r2SCAN+rVV10 gives YSn2Te4 (space group Cmcm) an absorption of a small sphere in water (400 to 700 nm) of 9.1 μm²/μm³ and an absorption of a small sphere in water (700 to 1350 nm) of 2.8 μm²/μm³.
r2SCAN+rVV10 gives C24H24Cl6Sb (space group P-1, No. 2) an absorption of a small sphere in water (400 to 700 nm) of 2.5 μm²/μm³ and an absorption of a small sphere in water (700 to 1350 nm) of 0.39 μm²/μm³.
r²SCAN gives YIrSi (space group P2_1/c, No. 14) an absorption of a small sphere in water (400 to 700 nm) of 13 μm²/μm³ and an absorption of a small sphere in water (700 to 1350 nm) of 3.8 μm²/μm³.
r²SCAN gives Y2Ni4SnGe3 (space group P-4m2, No. 115) an absorption of a small sphere in water (400 to 700 nm) of 20 μm²/μm³ and an absorption of a small sphere in water (700 to 1350 nm) of 7.1 μm²/μm³.
r²SCAN gives VRh8Ga2 (space group C2/m, No. 12) an absorption of a small sphere in water (400 to 700 nm) of 8.1 μm²/μm³ and an absorption of a small sphere in water (700 to 1350 nm) of 2.2 μm²/μm³.
r2SCAN+rVV10 gives SnSbSe3 (space group P2_1/m, No. 11) an absorption of a small sphere in water (400 to 700 nm) of 7.6 μm²/μm³ and an absorption of a small sphere in water (700 to 1350 nm) of 3.2 μm²/μm³.
r²SCAN predicts that ZrPt4Zn3 (space group Pmma, No. 51) has an absorption of a small sphere in water (400 to 700 nm) of 14 μm²/μm³ and an absorption of a small sphere in water (700 to 1350 nm) of 4.0 μm²/μm³.
r²SCAN predicts that NbNiB3 (space group Cmcm, No. 63) has an absorption of a small sphere in water (400 to 700 nm) of 13 μm²/μm³ and an absorption of a small sphere in water (700 to 1350 nm) of 4.7 μm²/μm³.